First-principles data

DFT (r2SCAN) run on Ca₂Au₄Ga₃Sn intermetallic (P-4m2) finished: cell volume per atom = 21.2 A^3/atom
DFT-PBEsol run on HfTaO₄ (hafnium tantalum oxide) (P4/nmm), at 10 GPa finished: cell volume per atom = 10.0 A^3/atom
r2SCAN with HSE06 band edges run on BaLa2ZnS5 (I4/mcm), Ba on La's site, in the growth that favours it most (remark: further charges may be stable) finished: defect formation enthalpy with the Fermi energy at midgap = 0.23 eV
DFT (r2SCAN) run on FePS (P2₁/c) finished: Fröhlich coupling constant α for electrons = 0.359, electron polaron binding energy Ep = 21 meV, polaronic electron mass = 2.1 m_e, average longitudinal optical (LO) phonon energy = 57 meV
DFT (r2SCAN) run on KLiZnO2 (C2/m) finished: splitting of the top two valence bands = 0.00 eV
r2SCAN+U run on Li₂VCl₄ (lithium vanadium chloride) (Cmmm) finished: average electron effective mass = 2.80 m_e
DFT (r2SCAN) run on RbBe2F5 (C2) finished: low-frequency dielectric constant = 4.5
HSE06 with spin-orbit coupling run on delafossite copper indium oxide finished: conduction-band density of states mass md* on the n-type side = 0.47 m_e, calculated difference between the lowest direct and fundamental band gaps (E_dir − Eg) = 0.92 eV
DFT (r2SCAN) run on Ba₂ZnGa intermetallic (P2₁/m), interstitial Ne atom (Neᵢ) finished: interstitial neon binding energy = -0.84 eV, volume occupied by a single inserted Ne atom = 16.8 Å^3, M_tot(host cell + one Ne atom) − M_tot(host cell) = 0.23 Bohr magnetons
r2SCAN + spin-orbit coupling run on Ca₃Ni₈Zn intermetallic (R3m) finished: magnetocrystalline anisotropy constant = 0.13 MJ/m³, magnetic anisotropy energy (MAE) = 0.017 meV per magnetic atom, spin-only magnetisation = 0.13 T
r2SCAN+rVV10 run on HgAs (mercury arsenide) (R-3m) finished: average Bader volume of Hg = 30.6 Å^3, average Bader volume of As = 23.3 Å^3
HSE03 run on Pd₇Sn₃ intermetallic (C2/m), +2% biaxial strain in the (001) plane finished: cell volume per atom = 16.8 A^3/atom